ST12 Ge by MACE-MPA-0 (machine-learned potential) → volume of the unit cell 263.5 Å³, number of atoms in the cell 12
ZnCaSi<sub>2</sub>N<sub>4</sub> (space group I-4, No. 82) by DFT (PBEsol) → volume of the unit cell 178.8 Å³, number of formula units Z 2
W<sub>5</sub>Ta<sub>4</sub> (space group I4/mmm, No. 139) by optPBE-vdW → volume of the unit cell 306.7 Å³, number of atoms in the cell 18
Sn<sub>3</sub>Si<sub>5</sub>C<sub>8</sub> (space group P3m1, No. 156) by r2SCAN+rVV10 → volume of the unit cell 209.6 Å³, number of formula units Z 1, volume per atom 13.10 Å³
Pd<sub>6</sub>TaHf (space group P4/mmm, No. 123) by DFT (r2SCAN) → volume of the unit cell 124.2 Å³, number of atoms in the cell 8
PtY<sub>8</sub>CaTe<sub>8</sub> (space group R-3, No. 148) by r2SCAN+rVV10 → volume of the unit cell (hexagonal axes, 54 atoms) 1575 Å³, volume per atom 29.16 Å³
AlScLa<sub>2</sub>O<sub>6</sub> (space group P4/mmm, No. 123) by PW91 → volume of the unit cell 122.1 Å³, number of formula units Z 1, volume per atom 12.21 Å³
TaFeBi (space group F-43m) by DFT (r2SCAN) → volume of the unit cell (Z = 4) 220.4 Å³
Ta<sub>3</sub>HfSi<sub>2</sub> (space group Fmm2, No. 42) by DFT (r2SCAN) → volume of the unit cell 396.7 Å³, number of atoms in the cell 24, volume per atom 16.53 Å³
Bi<sub>3</sub>AlIn<sub>2</sub> (space group P3m1, No. 156) by DFT (PBE) → volume of the unit cell (6 atoms) 225.3 Å³
Ta<sub>2</sub>InLuO<sub>8</sub> (space group P2, No. 3) by DFT (PBEsol) → volume of the unit cell (12 atoms) 147.2 Å³, volume per atom 12.27 Å³
AgGa2SbSe2 (space group I-4m2) by DFT (r2SCAN) → volume of the unit cell 317.2 Å³, number of atoms in the cell 12, volume per atom 26.43 Å³
Ni<sub>3</sub>Au (space group Pmmm, No. 47) by DFT-LDA → volume of the unit cell (Z = 1) 47.11 Å³
Ga<sub>4</sub>ZnMn<sub>5</sub> (space group P4/mmm, No. 123) by DFT (r2SCAN) → volume of the unit cell 141.5 Å³, number of atoms in the cell 10, volume per atom 14.15 Å³
Bi<sub>5</sub>La<sub>3</sub>Se<sub>12</sub> (space group Cm, No. 8) by r2SCAN+rVV10 → volume of the unit cell 1229 Å³, number of formula units Z 2
InCu<sub>3</sub> (space group Pmmn, No. 59) by DFT (PBEsol) → volume of the unit cell (8 atoms) 109.0 Å³